Simulation summary

GdSeAt (Pmmn) by HSE06 => calculated least direct gap 2.84 eV, calculated band gap with spin-orbit coupling 2.32 eV
TiMnSr4O8 (Cmmm), at T = 600 K by r2SCAN+U => lattice thermal conductivity 3.9 W/(m K), isotopically pure lattice thermal conductivity 3.9 W/(m K), lattice thermal conductivity in 100 nm grains 3.1 W/(m K), lattice thermal diffusivity 1.3 mm²/s, isochoric heat capacity 2.96 MJ/(m³ K), heat capacity weighted anharmonic linewidth percent of frequency 5.0
Hf3ZrO8 (I-42m), interstitial Zr, in the growth that favours it most by r2SCAN with HSE06 band edges (remark: further charges may be stable) => formation energy with Fermi level at valence band top (charge +1) -0.23 eV, formation energy with Fermi level at valence band top (charge 0) 4.22 eV
AgSO3F (P21) by HSE06 => electronic permittivity 2.52, refractive index 1.59, birefringence 0.068, reflectance below the gap 0.052, electronic polarisability 6.71 Å³ per formula unit
Mg2RuGe2 (C2/m) by r²SCAN => reflectance (450 nm) 46 %, reflectance (550 nm) 46 %, reflectance (633 nm) 47 %, reflectance (650 nm) 48 %
film of tetragonal Ba2OTe (001) on orthorhombic RbO (011) by r2SCAN+rVV10 with HSE06 band edges => valence offset (film less substrate) -1.24 eV, conduction offset (film less substrate) -2.32 eV
TaTiSi (P31m), Sb_Si center (6-fold site), 1 of 9 replaced by BEEF-vdW (remark: doubtful: the average over energy may be far from the value at the Fermi level itself, and can even change the other way) => density of states within about 0.4 eV of the Fermi level 0.803 states/eV per atom
SbI3Br2Cl6 (P-1) by HSE06 => calculated least direct gap 2.11 eV
TiRhCuAgO4 (C2/m) by r2SCAN+U => volume 11.5 Å³/atom
tetragonal TaO2 (110)/orthorhombic Mg2PN3 (100) interface by r2SCAN+rVV10 (remark: this method failed a lab check: work of separation) => work of separation 1.10 J/m²
KRb2BiF6 (R3) by r²SCAN => highest zone-centre vibration of the computed cell 426.8 cm⁻¹
AlPtPdHf (F-43m) by r²SCAN => permittivity at 633 nm (ε1) -2.6, permittivity at 633 nm (ε2) 6.9
MgSc4PtCu2 (R-3m), neutral Cu vacancy, 32-atom cell, from the pure elements by HSE06 (remark: doubtful: it includes the strain energy of another functional's geometry) => formation energy 1.32 eV
trigonal MgBr2 (0001)/cubic Ge (111) interface by r2SCAN+rVV10 => work of separation 0.311 J/m², shortest distance across 3.76 Å, interface dipole -0.326 eV
Ir2CaSr3O9 (P21/c), at T = 600 K by r²SCAN => cubic forces at classical thermal displacements percent of harmonic 22, four phonon percent of heat carrying phonons scattering 14, tunnelling percent of conductivity 34
Pd3Y4Ge (Pmm2) by r²SCAN => interband ε2 (0.5 eV) 41, interband ε2 (0.75 eV) 32, interband ε2 (1 eV) 36, interband ε2 (1.25 eV) 27, interband ε2 (1.5 eV) 22, interband ε2 (2 eV) 13
YPSe (P21/m) by r²SCAN => volume 21.3 Å³/atom
AgPSe2 (P212121) by r2SCAN+rVV10 => elastic constant (C11) 17.1 GPa, elastic constant (C12) 4.1 GPa, elastic constant (C13) 1.5 GPa, elastic constant (C22) 7.0 GPa, elastic constant (C23) 8.1 GPa, elastic constant (C33) 25.4 GPa
CdZn4TeSe4 (Imm2) by r²SCAN => density 5.45 g/cm³, energy above competing phases 37 meV/atom, cohesive energy 2.69 eV/atom
Rh2TaSc (P4/mmm) by r²SCAN => calculated band gap 0.00 eV
CeNa2CsI6 (R3) by r2SCAN+U => electron density of states mass 30 m_e, effective density of conduction states at 300 K 4e+21 per cm³, distance to the next conduction band of its spin 0.00 eV, distance to the conduction bottom of the other spin 0.89 eV, hole density of states mass 19 m_e, effective density of valence states at 300 K 2e+21 per cm³
La2NiNpS5 (Cmc21) by HSE06 => calculated band gap 0.00 eV
RhScBa3O6 (R-3c), at T = 600 K by r²SCAN => frequency below which heat is carried in 100 nm grains (50%) 76 cm-1, frequency below which heat is carried in 100 nm grains (90%) 278 cm-1
Mg2CuLiO4 (C2/c) by r2SCAN + SOC => r2SCAN gap with the coupling 0.66 eV